First-principles data

## monoclinic Cd₆S₅Se in Cm
RPBE results
unit cell volume (Z = 2): 668.9 Å³

## tetragonal SrTi₂ZrO₆ in P4/mmm
GGA-PBE results
unit cell volume: 118.1 Å³
number of atoms in the cell: 10

## trigonal ZnSnN₂ in P3m1
GGA-PBEsol results
unit cell volume (Z = 1): 53.78 Å³

## trigonal ZrMo₃N₄ in P3̄m1
GGA-PBEsol results
unit cell volume: 82.22 Å³
number of atoms in the cell: 8
volume per atom: 10.28 Å³

## scheelite-type BaMoO4 in I41/a
HSE results
unit cell volume (Z = 4): 404.1 Å³

## cubic V₆In₂N in Fm3̄m
GGA-PBEsol results
unit cell volume (36 atoms): 484.5 Å³

## tetragonal YS₂ in P4₂/mnm
MACE-MPA-0 (machine-learned potential) results
unit cell volume: 166.5 Å³
number of atoms in the cell: 6

## monoclinic C₄H₄N₈ in P2₁/c
r2SCAN+D3(BJ) results
unit cell volume (Z = 2): 324.7 Å³

## D022 NbAl₃
PET-OMAD-S (machine-learned potential) results
unit cell volume: 125.2 Å³
number of formula units Z: 2

## rhombohedral CdZn₃Te₄ in R3m
GGA-PBEsol results
unit cell volume (hexagonal axes): 705.8 Å³
number of atoms in the cell: 24

## triclinic Co₃Ag₃Sb₄ in P1
r2SCAN+rVV10 results
unit cell volume: 1434 Å³
number of formula units Z: 8

## tetragonal Sr₂HfNbO₆ in P4/mmm
GGA-PBE results
unit cell volume (10 atoms): 138.6 Å³
volume per atom: 13.86 Å³

## hexagonal RbPb₃ in P6₃/mmc
r²SCAN results
unit cell volume: 308.0 Å³
number of atoms in the cell: 8
volume per atom: 38.50 Å³

## trigonal Mo₂S₃Se in P3m1
GFN1-xTB (tight binding) results
remark: doubtful: it relaxed to a cell whose proportions differ from the given one's by over 8%
unit cell volume (6 atoms): 110.7 Å³

## Mn2Pd5Au in Pbam
r²SCAN results
unit cell volume (16 atoms): 242.6 Å³

## trigonal NiCuAl₂ in P3m1
OFR2 results
unit cell volume: 51.94 Å³
number of atoms in the cell: 4

## hexagonal CsAu₃ in P6₃/mmc
GGA-PBEsol results
unit cell volume (8 atoms): 234.5 Å³

## K2MnH6 in Fm-3m
GGA-PBEsol results
unit cell volume: 527.1 Å³
number of formula units Z: 4

## orthorhombic Zn₂CdTe₃ in Cmc2₁
HSE results
unit cell volume: 743.6 Å³
number of atoms in the cell: 24
volume per atom: 30.98 Å³

## orthorhombic Ag₅In in Cmmm
r²SCAN results
unit cell volume: 216.0 Å³
number of formula units Z: 2

## Ba3Fe3O8 in Amm2
r2SCAN+U results
unit cell volume: 800.8 Å³
number of formula units Z: 4

## triclinic CaSiAs₂S₆ in P1̄
r²SCAN results
unit cell volume: 522.2 Å³
number of atoms in the cell: 20
volume per atom: 26.11 Å³

## CaLa2Ga3 in P4/mmm
GGA-PBEsol results
unit cell volume: 149.1 Å³
number of atoms in the cell: 6

## cubic TiPH in F4̄3m
GGA-PBEsol results
unit cell volume (Z = 4): 164.4 Å³